* Pt<sub>5</sub>IrO<sub>8</sub> (space group P-4m2): r²SCAN (remark: the magnetic order is undecided) net magnetic moment μ 0.1 μB per atom
* LaPt<sub>2</sub>Ge (space group P6<sub>3</sub>/mmc): r2SCAN+rVV10 net magnetic moment μ 0.0 μB per atom
* CaThSi3 (space group Cmmm): r2SCAN+rVV10 net magnetic moment μ 0.0 μB per atom
* Cs<sub>2</sub>PbFe(CN)<sub>6</sub> (space group Fm-3m): r2SCAN+rVV10 net magnetic moment μ 0.0 μB per atom
* K<sub>2</sub>Si<sub>3</sub>Cl<sub>14</sub> (space group Pm): r2SCAN+rVV10 net magnetic moment μ 0.0 μB per atom
* TiAl<sub>9</sub> (space group Cmmm): GGA-PBE net magnetic moment μ 0.0 μB per atom
* PtRh<sub>2</sub>O<sub>4</sub> (space group I4<sub>1</sub>/amd): r²SCAN net magnetic moment μ 0.0 μB per atom
* Li<sub>4</sub>MnOF<sub>4</sub> (space group I4/mmm): r²SCAN net magnetic moment μ 0.0 μB per atom
* Nb3PdAu (space group I4mm): r²SCAN net magnetic moment μ 0.0 μB per atom
* PdHg (space group Pm-3m): r²SCAN net magnetic moment μ 0.0 μB per atom
* K2AgAs (space group Cmcm): vdW-DF3-opt2 net magnetic moment μ 0.0 μB per atom
* OsBe<sub>4</sub>Si (space group F-43m): r²SCAN net magnetic moment μ 0.0 μB per atom
* Li<sub>2</sub>NiF<sub>4</sub> (lithium tetrafluoronickelate(II)) (space group Imma): r2SCAN+U net magnetic moment μ 0.0 μB per atom
* Zr2In2Pb5C (space group R-3m): r²SCAN net magnetic moment μ 0.0 μB per atom
* BaGa2Si2O8 (space group C2/c): r²SCAN net magnetic moment μ 0.0 μB per atom
* AlVMo<sub>2</sub>O<sub>6</sub> (space group R-3): r2SCAN+U (remark: the magnetic order is undecided) net magnetic moment μ 0.2 μB per atom
* Li<sub>2</sub>ReRu<sub>2</sub>Ir<sub>3</sub> (space group P-6m2): r²SCAN net magnetic moment μ 0.0 μB per atom
* NaMn<sub>2</sub>AuP<sub>2</sub> (space group I4mm): r2SCAN+rVV10 net magnetic moment μ 0.0 μB per atom
* Li2SrSiO4 (space group P3121): r²SCAN net magnetic moment μ 0.0 μB per atom
* AlPaO<sub>4</sub> (space group I4<sub>1</sub>/amd): r²SCAN net magnetic moment μ 0.0 μB per atom
* La2MgZrO6 (space group C2/m): r²SCAN net magnetic moment μ 0.0 μB per atom
* NaMgH<sub>3</sub> (sodium magnesium hydride) (space group R-3c): r2SCAN+rVV10 net magnetic moment μ 0.0 μB per atom
* CsSn<sub>2</sub>IBr<sub>4</sub> (space group I4/mcm): r2SCAN+rVV10 net magnetic moment μ 0.0 μB per atom
* ScGaSb<sub>2</sub>O<sub>6</sub> (space group R3): r2SCAN+rVV10 net magnetic moment μ 0.0 μB per atom
* A15 Mo3Ge (space group Pm-3n): r²SCAN net magnetic moment μ 0.0 μB per atom
* LuVGe (space group I4/mmm): GGA-PBE net magnetic moment μ 0.1 μB per atom
* Lu2ZnS4 (space group Fd-3m): HSE net magnetic moment μ 0.0 μB per atom
* Zr<sub>2</sub>HS<sub>3</sub>Cl<sub>3</sub> (space group P1): r2SCAN+rVV10 net magnetic moment μ 0.0 μB per atom
* Mg<sub>3</sub>(BO<sub>3</sub>)I<sub>3</sub> (space group P-1): GGA-PBE net magnetic moment μ 0.0 μB per atom
* double perovskite Ba<sub>2</sub>ZnMoO<sub>6</sub>: HSE net magnetic moment μ 0.0 μB per atom
* KPd<sub>3</sub>HgSe<sub>2</sub> (space group R-3m): r²SCAN net magnetic moment μ 0.0 μB per atom
* Fe<sub>3</sub>Co<sub>3</sub>Ga<sub>2</sub> (space group Pn-3m): GGA-PBE net magnetic moment μ 1.3 μB per atom